Simulation summary

| Compound | Space group | Method | Result |
|---|---|---|---|
| NaNb3Se6 | P-62m | r2SCAN+rVV10 | unit cell volume 509.6 Å³; number of atoms in the cell 20 |
| CaSnN2 | I-42d | r2SCAN+rVV10 | volume of the conventional unit cell (Z = 4) 248.0 Å³; volume per atom 15.50 Å³ |